| crystal | space group | functional | result | expt. |
|---|---|---|---|---|
| Mg<sub>2</sub>Rh<sub>3</sub>Ti | P4/mmm | r2SCAN | G 75.4 GPa; elastic modulus 194 GPa; Poisson's ratio 0.28; ρ 7.63 g/cm3; bulk modulus B 149 GPa; A^U 0.04 | - |
| Cu2OF2 | Fddd | r2SCAN | G 14.7 GPa; elastic modulus 39.2 GPa; Poisson's ratio 0.33; ρ 4.12 g/cm3; bulk modulus B 22.0 GPa; A^U 11 | - |
| NdHBr2 | P6_3/mmc, No. 194 | r2SCAN+rVV10 | G 17 GPa; elastic modulus 43 GPa | - |
| Fe3PaO8 | Cm | r2SCAN+U | G 65 GPa; elastic modulus 172 GPa | - |
| Al<sub>5</sub>MgPt<sub>2</sub> | Immm | r2SCAN | G 31.8 GPa; elastic modulus 86.0 GPa; Poisson's ratio 0.35; ρ 6.66 g/cm3; bulk modulus B 88.1 GPa; A^U 6.0 | - |
| TaMnP | Pnma | r2SCAN | G 126 GPa; elastic modulus 312 GPa | - |
| B<sub>2</sub>Pd<sub>5</sub> | C2/c | r2SCAN | G 54.9 GPa; elastic modulus 151 GPa; Poisson's ratio 0.37; ρ 10.6 g/cm3; bulk modulus B 197 GPa; A^U 0.73 | density 10.684 g/cm³ (X-ray) |
| BaCuO<sub>2</sub> | R-3m | r2SCAN | G 11.2 GPa; elastic modulus 31.4 GPa; Poisson's ratio 0.40; ρ 4.40 g/cm3; bulk modulus B 50.1 GPa; A^U 2.7 | BaCuO2 (Im-3m): bulk modulus 114 GPa |
| NTaTi | P3m1 | PBEsol | G 130 GPa; elastic modulus 332 GPa | - |
| GeNiSr | P2<sub>1</sub>3 | r2SCAN | G 28.2 GPa; elastic modulus 74.6 GPa; Poisson's ratio 0.32; ρ 5.58 g/cm3; bulk modulus B 69.9 GPa; A^U 0.24 | - |
| Mo<sub>3</sub>Ti | Immm | r2SCAN | G 86.3 GPa; elastic modulus 230 GPa; Poisson's ratio 0.33; ρ 8.93 g/cm3; bulk modulus B 226 GPa; A^U 0.56 | - |
| P<sub>2</sub>Sb<sub>2</sub>TiZr<sub>3</sub> | P3m1 | r2SCAN | G 72.5 GPa; elastic modulus 181 GPa; Poisson's ratio 0.25; ρ 6.36 g/cm3; bulk modulus B 120 GPa; A^U 0.71 | - |
| AsBa<sub>2</sub>MgP | Cmc2<sub>1</sub> | r2SCAN+rVV10 | G 23.6 GPa; elastic modulus 59.2 GPa; Poisson's ratio 0.25; ρ 4.32 g/cm3; bulk modulus B 40.0 GPa; A^U 0.44 | - |
| Zr2Ni2In | P4/mbm | r2SCAN | G 63.9 GPa; elastic modulus 166 GPa; Poisson's ratio 0.30; ρ 8.04 g/cm3; bulk modulus B 139 GPa; A^U 0.07 | - |
| CuMg<sub>3</sub>Pd<sub>2</sub> | Cmmm | r2SCAN | G 31.7 GPa; elastic modulus 85.5 GPa; Poisson's ratio 0.35; ρ 6.20 g/cm3; bulk modulus B 93.2 GPa; A^U 4.6 | - |
| ITe<sub>3</sub>V<sub>3</sub> | P3m1 | r2SCAN+D4 | G 18 GPa; elastic modulus 45 GPa | - |